First-principles data

cubic germanium telluride in Fm-3m, No. 225
functional: MACE-MPA-0 (machine-learned potential)
unit cell volume: 216.9 Å³
number of formula units Z: 4
volume per atom: 27.12 Å³